Computed values

Calculations on the 155Gd Mössbauer resonance in GdVB₄ in Pbam with r²SCAN yield a Gd isomer shift relative to the SmPd₃ source of 0.47 mm/s, a signed quadrupole coupling constant (QCC) of Gd of -2.79 mm/s, an electric field gradient V_zz at Gd of -6.35 ×10²¹ V/m² and an electric field gradient asymmetry η at the gadolinium nucleus of 0.93.